Computed values

Formula  Symmetry  Theory  Remark  Total moment μ_tot [μB per formula unit]
KCdFeF₆  Imma  r2SCAN  -  0.00
Cs₂CoRhS₄  Imm2  BEEF-vdW  another spin order may be lower  1.23
Lu₂Hf₂O₇  P4̄m2  r²SCAN+rVV10  -  0.00
Sc₃B₅Bi  P3̄m1  r2SCAN  -  0.00